formula  space group  functional  remark  result
NbMoCr2C2  P4mm  HSE06 hybrid DFT  -  unit cell volume 66.00 Å³; number of atoms in the cell 6
GeBr3  R-3  MACE-MPA-0+D3(BJ) (machine-learned potential)  -  unit cell volume (hexagonal axes, 24 atoms) 874.6 Å³
Li2AlF5  P4/mmm  DFT-LDA  -  unit cell volume 91.05 Å³; number of atoms in the cell 8
chalcopyrite AgAlTe2  -  BEEF-vdW  -  unit cell volume (Z = 4) 514.7 Å³
Ag2Ge4As3P3  P1  r2SCAN meta-GGA  -  unit cell volume 267.4 Å³; number of atoms in the cell 12; volume per atom 22.28 Å³
BaSrGe  P4/nmm  r2SCAN meta-GGA  -  unit cell volume (6 atoms) 226.0 Å³
TiGeO4  Cmmm  DFT (PBEsol)  -  unit cell volume (12 atoms) 119.1 Å³
LiFePO4  I-4  PET-OMat-S (machine-learned potential)  -  unit cell volume (Z = 2) 175.8 Å³
CIPS (CuInP2S6)  -  r2SCAN meta-GGA  -  unit cell volume (40 atoms) 882.4 Å³
CuInSnS3  Cmc21  HSE06+D3  -  unit cell volume (24 atoms) 498.7 Å³; volume per atom 20.78 Å³
TiTaNbCo9  P4mm  PET-OMAD-S (machine-learned potential)  -  unit cell volume 136.0 Å³; number of formula units Z 1; volume per atom 11.34 Å³
TaIr2In  Fm-3m  r2SCAN meta-GGA  -  unit cell volume (Z = 4) 266.0 Å³
GaB  R3m  MS-PBEl  -  unit cell volume (hexagonal axes) 146.1 Å³; number of atoms in the cell 12
Sr3La5Al8O24  Pm-3m  r2SCAN meta-GGA  -  unit cell volume 436.0 Å³; number of atoms in the cell 40
Ru5Ge  P2/m  DFT (PBEsol)  doubtful: it relaxed to a cell whose proportions differ from the given one's by over 8%  unit cell volume 81.56 Å³; number of formula units Z 1
Cs2TlInF6  Fm-3m  DFT-LDA  -  unit cell volume 780.0 Å³; number of atoms in the cell 40; volume per atom 19.50 Å³